r2SCAN gives BaHfP₂O₈ (space group #147) (temperature: 300 K) a cubic anharmonic force as a percentage of the harmonic force at classical thermal displacements of 13.
r2SCAN+rVV10 predicts that Ba₂P₇I (space group #11) (temperature: 600 K) has a cubic anharmonic force as a percentage of the harmonic force at classical thermal displacements of 24, a four-phonon scattering as a percentage of all scattering of heat-carrying phonons of 15 and a Wigner coherence term as a percentage of total κ_L of 19.